{"compound": "Na2MoBr6", "space_group": "R-3", "method": "r²SCAN+U+rVV10", "formation energy per atom [eV per atom]": -1.15}
{"compound": "P63/mmc Sr(0001) on Fm-3m MgO(100)", "method": "r²SCAN+rVV10 with HSE06 band edges", "remark": "this method failed a lab check: a barrier's change between two metals on one substrate", "p-type SBH [eV]": 4.69}
{"compound": "Sr3Ni2Sn4", "space_group": "C2/m", "method": "r²SCAN", "Vzz(Ni) [×10²¹ V/m²]": 1.76, "Ni-site field-gradient asymmetry parameter": 0.03, "absolute value of eQV_zz/h at the nickel nucleus [MHz]": 6.88, "highest zero-field quadrupole resonance frequency of the Ni nuclei [MHz]": 3.44}
{"compound": "NbRuTe4", "space_group": "Pmn21", "method": "r²SCAN+rVV10", "formation energy per atom [eV per atom]": -0.44}
{"compound": "shandite Co3Sn2S2", "method": "r²SCAN", "root-mean-square displacement of Co along one axis at 0 K [Å]": 0.042, "root-mean-square displacement of Sn along one axis at 0 K [Å]": 0.037, "root-mean-square displacement of S along one axis at 0 K [Å]": 0.044}
{"compound": "La2RuIrB2N2", "space_group": "P-4m2", "method": "r²SCAN", "N(EF) with SOC [per eV per atom]": 0.31, "SOC-corrected cohesive energy [eV per atom]": 6.40}
{"compound": "Ba2IrAuN", "space_group": "P4/mmm", "method": "LDA", "lowest zone-center optical phonon frequency (negative if imaginary) [cm^-1]": 30.30}
{"compound": "KRhSe2", "space_group": "R-3m", "method": "HSE", "C33 [GPa]": 74.53, "C44 [GPa]": 28.51, "polycrystalline Poisson's ratio ν (Hill average)": 0.265, "polycrystalline longitudinal sound velocity [km/s]": 4.326, "shear sound speed (polycrystalline) [km/s]": 2.446, "ΘD (elastic) [K]": 285.9}
{"compound": "NaHf2(AsO4)3", "space_group": "R-3c", "system": "Pr-for-Na substitution (Pr_Na), in the growth regime where the defect forms most readily", "method": "r²SCAN with HSE06 band edges", "defect formation energy at mid-gap [eV]": 1.97}
{"compound": "YPSe2S2", "space_group": "P-1", "method": "r²SCAN+rVV10", "E_exfol [meV/Å^2]": 15.2, "E_exf [meV per atom]": 55, "monolayer ionization energy [eV]": 6.64, "χ (monolayer) [eV]": 4.27, "out-of-plane distance between a layer's outermost nuclei [Å]": 5.23}
{"compound": "K4AuBrCl2", "space_group": "P2/m", "method": "r²SCAN+rVV10", "electron density-of-states effective mass [m0]": 0.88, "effective density of states for electrons at T = 300 K [cm^-3]": 2.1e+19, "energy separation to the next conduction band [eV]": 1.02, "effective mass of holes [m0]": 2.1, "hole DOS mass mdh [m0]": 4.0, "valence band effective density of states Nv at 300 K [cm^-3]": 2e+20}
{"compound": "NaVH3BP2O10", "space_group": "C2/c", "method": "r²SCAN+U", "bulk elastic modulus [GPa]": 64}
{"compound": "NaBrF6", "space_group": "R-3m", "method": "AM05", "harmonic average of the effective mass of holes over crystal directions [m0]": 1.464}
{"compound": "carbon", "space_group": "Fd-3m", "system": "interstitial C (C_i)", "method": "HSE", "charge-state transition level (0/+) referenced to the VBM [eV]": 1.10, "charge-state transition level (0/+) under the CBM [eV]": 4.21, "charge-state transition level (-/0) referenced to the VBM [eV]": 4.23, "charge-state transition level (-/0) under the CBM [eV]": 1.08, "charge-state transition level (2-/-) referenced to the VBM [eV]": 5.27, "charge-state transition level (2-/-) under the CBM [eV]": 0.03}
{"compound": "Ca2NbN3", "space_group": "C2/c", "method": "PET-MAD-S 1.6 (machine-learned potential)", "bulk elastic modulus [GPa]": 87}
{"compound": "EuGa2Se4", "space_group": "Fddd", "method": "HSEsol", "calculated smallest valence-to-conduction band separation at the same k-point [eV]": 2.07}